Calculated properties

We ran r2SCAN on the 193Ir Mössbauer effect in BaSr2IrO6 (P2_1/c, No. 14) and found that its isomer shift against Ir metal (Ir) is 0.91 mm/s.
We ran r2SCAN on the 193Ir Mössbauer effect in MnFeIrAl (F-43m, No. 216) and found that its isomer shift against Ir metal (Ir) is 0.69 mm/s.
When the 193Ir Mössbauer effect in NiRuRhIr (R3m, No. 160) is calculated with r2SCAN, the isomer shift against Ir metal (Ir) is 0.69 mm/s.
When the 193Ir Mössbauer effect in Li2IrPtCd2In2 (P-4m2, No. 115) is calculated with r2SCAN, the isomer shift against Ir metal (Ir) is -0.41 mm/s.